Simulation summary

formula & space group & theory & result \\
\hline
P4/nmm SrHCl (101)/R3m InGaZnO4 (11-20) interface & - & r2SCAN+rVV10 with HSE06 band edges & valence band discontinuity ΔEv (positive if higher in SrHCl) -0.0305 eV; conduction band discontinuity ΔEc (positive if higher in SrHCl) 2.02 eV \\
TaFeB4 & P6/mmm, No. 191 & r2SCAN + spin-orbit coupling & MAE/V 0.36 MJ/m³; magneto-crystalline anisotropy energy E_MCA 0.11 meV per magnetic atom \\
Sc2Ru5GeSi2 & P4/mbm & r²SCAN & mean interband ε″ (800–2500 nm) 13 \\
Pt7SnSb2 & I4/mmm, No. 139 & r²SCAN & formation energy -0.34 eV/atom \\
NaLi2O9 & Imm2, No. 44 & HSE06 & formation energy -0.41 eV/atom \\
Ti4VIn3 & P4/mmm, No. 123 & r²SCAN & mean net atomic charge of Ti from Bader analysis 0.78 e; mean net atomic charge of V from Bader analysis -0.48 e; mean net atomic charge of In from Bader analysis -0.88 e \\
HgCd3Se4 & Pmn21, No. 31 & r2SCAN+rVV10 & 44 component of the elastic stiffness tensor in Voigt notation 11.6 GPa; 55 component of the elastic stiffness tensor in Voigt notation 11.5 GPa; 66 component of the elastic stiffness tensor in Voigt notation 12.5 GPa \\
PtSnS & P213, No. 198 & PBEsol, with the gap widened to HSE06's & optical dielectric constant ε∞ with the gap opened to match HSE06 18.1; static relative permittivity εr with the bandgap opened to match HSE06 25.7 \\